Within PBEsol, ZrSnO4 [Cmmm] is found to have a relative permittivity ε$_r$ (electronic contribution, averaged over directions) of 4.768 and a n$_∞$ (orientational average) of 2.183.
Within PBEsol, Ba$_6$SSe$_3$Te$_2$ [C2/m, #12] is found to have a relative permittivity ε$_r$ (electronic contribution, averaged over directions) of 5.728 and a n$_∞$ (orientational average) of 2.393.
Within PBEsol+U, cubic ZrO$_2$ [Fm$\bar{3}$m, #225] is found to have a relative permittivity ε$_r$ (electronic contribution, averaged over directions) of 5.865, a n$_∞$ (orientational average) of 2.422 and an optical birefringence (extraordinary minus ordinary) of 0.000. In experiments on it, the electronic permittivity is 4.8 (cubic) and the refractive index is 2.17 (cubic). In experiments on ZrO2 (phase not stated), the size of the birefringence is 0.07.
Be$_2$Zn$_3$SSe$_4$ [R3m, #160] (under an applied pressure of 6 GPa) was studied in AK13, where its relative permittivity ε$_r$ (electronic contribution, averaged over directions) equals 5.411, its n$_∞$ (orientational average) equals 2.326 and its optical birefringence (extraordinary minus ordinary) equals 0.022.
ordered LiTe$_{0.5}$S$_{0.5}$ [Cm, #8] was studied in r²SCAN (remark: doubtful), where its relative permittivity ε$_r$ (electronic contribution, averaged over directions) equals 7.070 and its n$_∞$ (orientational average) equals 2.659.
Within r²SCAN, CdZnS2 [Cm] is found to have a relative permittivity ε$_r$ (electronic contribution, averaged over directions) of 5.502 and a n$_∞$ (orientational average) of 2.346.
cubic ZnSe was studied in r²SCAN+D3(BJ), where its relative permittivity ε$_r$ (electronic contribution, averaged over directions) equals 6.389, its n$_∞$ (orientational average) equals 2.528 and its optical birefringence (extraordinary minus ordinary) equals 0.000. Experiment gives it an electronic permittivity of 5.7 and a refractive index of 2.66 (at 588 nm).
Within EV93, Li$_2$CaMgBr$_6$ [R3, #146] is found to have a relative permittivity ε$_r$ (electronic contribution, averaged over directions) of 3.181, a n$_∞$ (orientational average) of 1.784 and an optical birefringence (extraordinary minus ordinary) of 0.004.
Cs$_2$Rb$_2$BeAsP [R3m, #160] was studied in r²SCAN, where its relative permittivity ε$_r$ (electronic contribution, averaged over directions) equals 4.354 and its n$_∞$ (orientational average) equals 2.087.
Lu2NbPO8 [P-42m] was studied in r²SCAN, where its relative permittivity ε$_r$ (electronic contribution, averaged over directions) equals 4.124, its n$_∞$ (orientational average) equals 2.031 and its optical birefringence (extraordinary minus ordinary) equals 0.093.
Within PBEsol, RhPTe [P2$_1$3, #198] (remark: doubtful) is found to have a relative permittivity ε$_r$ (electronic contribution, averaged over directions) of 22.78 and a n$_∞$ (orientational average) of 4.773.
Within GAM, Zn4SSe2Te [P-4m2] (remark: doubtful) is found to have a relative permittivity ε$_r$ (electronic contribution, averaged over directions) of 7.091 and a n$_∞$ (orientational average) of 2.663.
ordered CdBr$_{2.5}$Cl$_{0.5}$ [C2, #5] was studied in PBEsol, where its relative permittivity ε$_r$ (electronic contribution, averaged over directions) equals 3.621 and its n$_∞$ (orientational average) equals 1.903.
In$_3$Ga$_2$AlP$_6$ [C222, #21] was studied in PBEsol (remark: doubtful), where its relative permittivity ε$_r$ (electronic contribution, averaged over directions) equals 10.54, its average lattice thermal conductivity at 300 K equals 33.25 W m⁻¹ K⁻¹, its mean phonon thermal conductivity κ$_{ph}$ at 300 K, excluding phonon-isotope scattering equals 33.69 W m⁻¹ K⁻¹ and its n$_∞$ (orientational average) equals 3.247.
Within r²SCAN, RbLiHgTe$_2$ [Cmme, #67] is found to have a relative permittivity ε$_r$ (electronic contribution, averaged over directions) of 5.106 and a n$_∞$ (orientational average) of 2.260.
KAcPb$_2$Se$_4$ [I4/mmm, #139] was studied in PBEsol (remark: doubtful), where its relative permittivity ε$_r$ (electronic contribution, averaged over directions) equals 12.13 and its n$_∞$ (orientational average) equals 3.484.
AgLiZnTe$_2$ [P3m1, #156] (keeping the NaLiZnTe$_2$ lattice) was studied in r²SCAN (remark: doubtful), where its relative permittivity ε$_r$ (electronic contribution, averaged over directions) equals 7.875 and its n$_∞$ (orientational average) equals 2.806.
Within PBEsol, BeAl$_2$Te$_2$Se$_2$ [P1, #1] is found to have a relative permittivity ε$_r$ (electronic contribution, averaged over directions) of 7.525 and a n$_∞$ (orientational average) of 2.743.
Within PBEsol, Rb$_2$PdS$_2$ [Immm, #71] is found to have a relative permittivity ε$_r$ (electronic contribution, averaged over directions) of 5.725 and a n$_∞$ (orientational average) of 2.393.
CsNa$_2$SbSe$_3$S [Cm, #8] was studied in SOGGA11, where its relative permittivity ε$_r$ (electronic contribution, averaged over directions) equals 3.750 and its n$_∞$ (orientational average) equals 1.937.
ThIn$_2$F$_6$ [P$\bar{6}$2m, #189] was studied in r²SCAN, where its relative permittivity ε$_r$ (electronic contribution, averaged over directions) equals 3.581 and its n$_∞$ (orientational average) equals 1.892.
AcLu$_3$O$_6$ [Cm, #8] was studied in PBEsol, where its relative permittivity ε$_r$ (electronic contribution, averaged over directions) equals 4.653 and its n$_∞$ (orientational average) equals 2.157.
Within r²SCAN, Pb$_2$Hg$_4$Se$_3$S$_3$ [P1, #1] (under biaxial strain of +3% in the (001) plane, other dimensions fixed) is found to have a relative permittivity ε$_r$ (electronic contribution, averaged over directions) of 8.153 and a n$_∞$ (orientational average) of 2.855.
Within LDA, orthorhombic perovskite KNbO$_3$ (biaxially strained by -1.2% in the (001) plane) is found to have a relative permittivity ε$_r$ (electronic contribution, averaged over directions) of 5.348 and a n$_∞$ (orientational average) of 2.313. In the lab, unstrained KNbO3 (Amm2) shows an electronic permittivity of 4.69 and a refractive index of 2.2 (single crystal, at 633 nm).
RbLiCuAs [P2$_1$/m, #11] was studied in PBEsol (remark: doubtful), where its relative permittivity ε$_r$ (electronic contribution, averaged over directions) equals 11.19 and its n$_∞$ (orientational average) equals 3.345.
Within r²SCAN+D3(BJ), Mg2YNbO6 [R3] is found to have a relative permittivity ε$_r$ (electronic contribution, averaged over directions) of 4.029, a n$_∞$ (orientational average) of 2.007 and an optical birefringence (extraordinary minus ordinary) of -0.047.
Within LDA, AgIrS$_2$ [P$\bar{3}$m1, #164] (remark: doubtful: it relaxed to a cell whose proportions differ from the given one's by over 8%) is found to have a relative permittivity ε$_r$ (electronic contribution, averaged over directions) of 23.64 and a n$_∞$ (orientational average) of 4.862.
Cs$_3$RbAu$_2$P$_2$ [Pm, #6] (biaxially strained by -3% in the (001) plane) was studied in PBEsol (remark: doubtful), where its relative permittivity ε$_r$ (electronic contribution, averaged over directions) equals 7.605 and its n$_∞$ (orientational average) equals 2.758.
Sc$_2$Si$_2$O$_7$ [P2$_1$/c, #14] was studied in r²SCAN+D3(BJ), where its relative permittivity ε$_r$ (electronic contribution, averaged over directions) equals 3.368 and its n$_∞$ (orientational average) equals 1.835. Measurements on Sc2Si2O7 (C2/m) find a refractive index of 1.803 (at 589 nm, greatest principal value).
Within PBEsol, ordered Al$_{0.5}$Ga$_{0.5}$O [Imm2, #44] is found to have a relative permittivity ε$_r$ (electronic contribution, averaged over directions) of 4.417 and a n$_∞$ (orientational average) of 2.102.
InGa$_5$N$_6$ [P31m, #157] was studied in PBEsol, where its relative permittivity ε$_r$ (electronic contribution, averaged over directions) equals 6.345 and its n$_∞$ (orientational average) equals 2.519.
tetragonal BeAg2SiSe4 [I-4] was studied in r²SCAN+D4, where its relative permittivity ε$_r$ (electronic contribution, averaged over directions) equals 6.875 and its n$_∞$ (orientational average) equals 2.622.